DFT results

| crystal | space group | method | result |
|---|---|---|---|
| SrPb3 | Pm-3m | DFT (r2SCAN) | unit cell volume 125.4 Å³; number of atoms in the cell 4; volume per atom 31.36 Å³ |
| Cu2CdGeSe2S2 | P1 | DFT (r2SCAN) | unit cell volume 171.5 Å³; number of atoms in the cell 8 |
| BiGaF6 | R-3 | DFT (LDA) | unit cell volume (hexagonal axes) 321.8 Å³; number of atoms in the cell 24; volume per atom 13.41 Å³ |
| CsTa3O6(SeO3)2 | P-3m1 | rVV10 | unit cell volume 285.8 Å³; number of formula units Z 1 |
| Ta2MoTc | Fm-3m | DFT (r2SCAN) | unit cell volume 260.5 Å³; number of formula units Z 4 |
| CaMnInO4 | C2 | r2SCAN+U+rVV10 | unit cell volume 327.3 Å³; number of atoms in the cell 28 |
| CuSbF4 | R-3m | DFT (LDA) | unit cell volume (hexagonal axes) 233.2 Å³; number of formula units Z 3 |
| Na5LiO2Te | P4/mmm | DFT (PBE) | unit cell volume (Z = 1) 201.2 Å³ |
| ZnGaAsS | R3m | r2SCAN+D3(BJ) | unit cell volume (hexagonal axes) 251.4 Å³; number of atoms in the cell 12 |
| Na6Si2O7 | R-3 | DFT (PBEsol) | unit cell volume (hexagonal axes, 45 atoms) 550.4 Å³; volume per atom 12.23 Å³ |
| TiRu3 | Imm2 | PET-OMat-S (machine-learned potential) | unit cell volume (Z = 2) 113.9 Å³ |
| Sr2CuO2F2 | I4/mmm | SevenNet-l3i5 (machine-learned potential) | unit cell volume (14 atoms) 204.9 Å³ |
| RbKAg2Te2 | C2/m | PBEsol+D3 | unit cell volume 370.7 Å³; number of atoms in the cell 12 |
| CdBe4Te5 | I-4m2 | PET-MAD-S 1.6 (machine-learned potential) | unit cell volume 497.4 Å³; number of atoms in the cell 20 |
| Ca2Mg2ThGe3O12 | I41/acd | DFT (r2SCAN) | unit cell volume 1933 Å³; number of formula units Z 8 |
| KTe4 | P21/c | DFT (r2SCAN) | unit cell volume 783.0 Å³; number of formula units Z 4 |